First-principles data

GST (space group Cm, #8) was studied in r²SCAN, where its cell volume V (Z = 2) equals 572.4 Å³ and its volume per atom equals 31.80 Å³.
double perovskite YNMO was studied in r2SCAN+U+rVV10, where its cell volume V equals 215.2 Å³ and its number of formula units Z equals 2.
Within HSE, SrLaPrCo₂ThO₈ (space group Pma2, #28) is found to have a cell volume V (Z = 2) of 391.7 Å³.
Within AM05, Sc₂Se₂Te (space group Immm, #71) is found to have a unit cell volume of 262.3 Å³ and a number of formula units Z of 2.
Within r2SCAN+rVV10, Ca₂Ni(CN₂)N (space group P4/mbm, #127) is found to have a cell volume (14 atoms) of 189.3 Å³.
Within r²SCAN, MgZn₂SeTe₂ (space group Imm2, #44) is found to have a unit cell volume of 335.8 Å³, a number of atoms in the cell of 12 and a volume per atom of 27.98 Å³.
Cu₂Zn₁₀H (space group P3̄m1, #164) was studied in GGA-PBEsol, where its cell volume V equals 165.6 Å³, its number of formula units Z equals 1 and its volume per atom equals 12.74 Å³.
Within GGA-PBEsol, Zr₃Ga (space group Pm3̄n, #223) is found to have a unit-cell volume of 160.7 Å³ and a number of formula units Z of 2.
MgNiSi (space group Pnma, #62) was studied in r²SCAN, where its unit-cell volume equals 168.7 Å³, its number of atoms in the cell equals 12 and its volume per atom equals 14.06 Å³.
InGaPAs (space group P3m1, #156) was studied in GFN1-xTB (tight binding), where its cell volume equals 196.5 Å³ and its number of formula units Z equals 2.
MnRu4Ga3 (space group R-3m) was studied in HSE (remark: not the ground state), where its volume of the conventional unit cell (hexagonal axes) equals 323.3 Å³, its number of atoms in the cell equals 24 and its volume per atom equals 13.47 Å³.
Tl₂CuAuGe₂Te₆ (space group C2/c, #15) was studied in r²SCAN, where its cell volume (Z = 8) equals 3156 Å³.
Co₅As (space group Cmmm, #65) was studied in MACE-MPA-0 (machine-learned potential), where its unit cell volume (12 atoms) equals 135.1 Å³ and its volume per atom equals 11.26 Å³.
Sn₃S₂Te (space group I4/mmm, #139) was studied in GGA-PBE, where its cell volume (Z = 2) equals 333.2 Å³.
Within WC, Ta₂S₅ (space group I4/mmm, #139) is found to have a unit cell volume (14 atoms) of 469.1 Å³ and a volume per atom of 33.51 Å³.
Within HSE, YAlTe2 (space group Pm) is found to have a unit cell volume (4 atoms) of 105.1 Å³ and a volume per atom of 26.28 Å³.
Within SevenNet-l3i5 (machine-learned potential), ScTi₂MnO₆ (space group R3, #146) is found to have a cell volume V (hexagonal axes) of 333.6 Å³ and a number of atoms in the cell of 30.
Within SevenNet-0 (machine-learned potential), Li5CuO4 (space group C2/m) is found to have a volume of the conventional unit cell (20 atoms) of 195.9 Å³.
Within MACE-MPA-0 (machine-learned potential), Fe3Co2Ni (space group P4/mmm) is found to have a volume of the unit cell of 70.25 Å³, a number of atoms in the cell of 6 and a volume per atom of 11.71 Å³.
TiPd₁₂In₃ (space group P4/mmm, #123) was studied in r²SCAN, where its unit cell volume (Z = 1) equals 250.9 Å³.
La2Pd3Si5 (space group Ibam) was studied in r²SCAN, where its volume of the unit cell (40 atoms) equals 724.0 Å³.
Hg₃Be₂S₅ (space group R3m, #160) was studied in PET-OMat-S (machine-learned potential), where its unit cell volume (hexagonal axes) equals 645.1 Å³ and its number of atoms in the cell equals 30.
Within rVV10, HfVPtS₆ (space group P3m1, #156) is found to have a cell volume V (9 atoms) of 181.1 Å³.
Within r²SCAN, Mn₈Ge (space group Fmmm, #69) is found to have a unit cell volume (36 atoms) of 534.6 Å³.